Within r2SCAN+rVV10, monoclinic Cs₆H₃ClF₂ in C2/m is found to have a mean Bader effective charge Q_B of Cs of 0.82 e, a mean Bader effective charge Q_B of H of -0.76 e, a mean Bader effective charge Q_B of Cl of -0.84 e and a mean Bader effective charge Q_B of F of -0.89 e.